crystal  space group  theory  result
Ir₃Sc₄Zn  I4/mmm, tetragonal  r2SCAN meta-GGA  energy above hull (E_hull) 15 meV/atom; cohesive energy Ec 5.82 eV atom⁻¹; DOS(EF) 0.39 per eV per atom; band-structure Sommerfeld coefficient γ_band 7.36 mJ/(mol K²); density ρ 10.08 g/cm³; formation energy per atom including spin-orbit coupling -0.942 eV atom⁻¹
Cs₂HgI  Cmcm, orthorhombic  r2SCAN+rVV10  energy above hull (E_hull) 58 meV/atom; cohesive energy Ec 1.90 eV atom⁻¹; DOS(EF) 0.45 per eV per atom; band-structure Sommerfeld coefficient γ_band 4.20 mJ/(mol K²); density ρ 4.68 g/cm³; formation energy per atom including spin-orbit coupling -0.967 eV atom⁻¹
MoNbPt₄  Pmmm, orthorhombic  r2SCAN meta-GGA  energy above hull (E_hull) 19 meV/atom; cohesive energy Ec 6.38 eV atom⁻¹; DOS(EF) 0.54 per eV per atom; band-structure Sommerfeld coefficient γ_band 7.62 mJ/(mol K²); density ρ 17.35 g/cm³; formation energy per atom including spin-orbit coupling -0.560 eV atom⁻¹
Ba₃In₂Ir  C2/c, monoclinic  r2SCAN meta-GGA  energy above hull (E_hull) 89 meV/atom; cohesive energy Ec 3.41 eV atom⁻¹; DOS(EF) 0.73 per eV per atom; band-structure Sommerfeld coefficient γ_band 10.32 mJ/(mol K²); density ρ 6.13 g/cm³; formation energy per atom including spin-orbit coupling -0.397 eV atom⁻¹
Ga₂MgPdSr  Imm2, orthorhombic  r2SCAN meta-GGA  energy above hull (E_hull) 77 meV/atom; cohesive energy Ec 3.23 eV atom⁻¹; DOS(EF) 0.51 per eV per atom; band-structure Sommerfeld coefficient γ_band 6.05 mJ/(mol K²); density ρ 5.54 g/cm³
CuPt₂Sc  Pmmm, orthorhombic  r2SCAN meta-GGA  energy above hull (E_hull) 81 meV/atom; cohesive energy Ec 5.69 eV atom⁻¹; DOS(EF) 0.27 per eV per atom; band-structure Sommerfeld coefficient γ_band 2.60 mJ/(mol K²); density ρ 13.54 g/cm³; formation energy per atom including spin-orbit coupling -0.846 eV atom⁻¹
VPd3Pt2  Cmmm  r2SCAN meta-GGA  energy above hull (E_hull) 27 meV/atom; cohesive energy Ec 5.02 eV atom⁻¹; DOS(EF) 1.01 per eV per atom; band-structure Sommerfeld coefficient γ_band 14.22 mJ/(mol K²); density ρ 14.26 g/cm³; formation energy per atom including spin-orbit coupling -0.288 eV atom⁻¹
BiNiTi  Pmma, orthorhombic  r2SCAN+rVV10  energy above hull (E_hull) 55 meV/atom; cohesive energy Ec 4.41 eV atom⁻¹; DOS(EF) 0.57 per eV per atom; band-structure Sommerfeld coefficient γ_band 4.05 mJ/(mol K²); density ρ 8.75 g/cm³; formation energy per atom including spin-orbit coupling -0.267 eV atom⁻¹